Calculated properties

Within hybrid DFT (HSE06), Zr6AlGa2N3 (space group No. 12) is found to have a volume of the conventional unit cell of 385.2 Å³ and a number of formula units Z of 2.
PdSnS4 (space group No. 12) was studied in r2SCAN+rVV10, where its volume of the conventional unit cell (Z = 2) equals 247.4 Å³ and its volume per atom equals 20.62 Å³.
Within DFT (r2SCAN), VCoAl5 (space group P4/mmm) is found to have a volume of the conventional unit cell (7 atoms) of 103.6 Å³.
Ca2PdH4 (space group No. 139) was studied in DFT (LDA), where its volume of the conventional unit cell equals 159.8 Å³, its number of atoms in the cell equals 14 and its volume per atom equals 11.41 Å³.
Within DFT (r2SCAN), Rb4Au2Te (space group No. 139) is found to have a volume of the conventional unit cell (Z = 2) of 589.7 Å³.
Within DFT (r2SCAN), In2Ga3AlSb6 (space group No. 156) is found to have a volume of the conventional unit cell of 372.1 Å³ and a number of formula units Z of 1.
Within PBE+U, Gd4ZrNiBi9 (space group No. 13) is found to have a volume of the conventional unit cell (30 atoms) of 872.1 Å³.
Within DFT (r2SCAN), L10 AuCu is found to have a volume of the conventional unit cell of 29.07 Å³, a number of formula units Z of 1 and a volume per atom of 14.53 Å³.